Simulation summary

Calculations on Li5GaSe4 (space group Pm) with HSEsol yield a unit cell volume (10 atoms) of 190.3 Å³ and a volume per atom of 19.03 Å³. With r2SCAN, we obtain for ScFeAl5 (space group P4/mmm) a cell volume V (7 atoms) of 114.1 Å³. With rSCAN, we obtain for BaHf2O6Sr (space group Amm2, #38) a unit cell volume of 281.7 Å³ and a number of atoms in the cell of 20. With r2SCAN, we obtain for Ca2AuGa12 (space group P4/mmm) a cell volume V (15 atoms) of 294.8 Å³. Calculations on Ga7NbO12 (space group P-1) with r2SCAN yield a unit cell volume of 432.4 Å³ and a number of formula units Z of 2. With r2SCAN, we obtain for Al4IrNiRu4 (space group P4mm, #99) a volume of the conventional unit cell of 130.8 Å³ and a number of formula units Z of 1. Calculations on AgBiBr2S (space group Cmcm, #63) with r2SCAN yield a volume of the unit cell (20 atoms) of 530.2 Å³. Calculations on Si3Sn (space group Cm, #8) with r2SCAN yield a unit cell volume of 610.7 Å³ and a number of formula units Z of 6. Calculations on AlCoN2Ti4 (space group P-6m2, #187) with PET-OMAD-S (machine-learned potential) yield a volume of the unit cell (8 atoms) of 96.26 Å³. With PBEsol, we obtain for Cs4SnTeS3 (space group Cc) a unit cell volume of 1431 Å³ and a number of atoms in the cell of 36. With PBEsol, we obtain for Al4AsAu3Ba2 (space group P-4m2, #115) a volume of the unit cell of 220.8 Å³ and a number of formula units Z of 1. Calculations on Fe4TiZn (space group F-43m, #216) with r2SCAN yield a unit cell volume of 309.6 Å³ and a number of atoms in the cell of 24.